Computed values

[DFT (PBEsol)] delafossite copper(I) aluminate (R-3m), ε_biax = +1% in the (0001) plane (remark: doubtful): phonon thermal conductivity along the c-axis at 300 K = 65.82 W/m·K [experimental value: unstrained CuAlO2 (delafossite, R-3m): thermal conductivity 3.5 W/(m K) (298 K, bulk material)]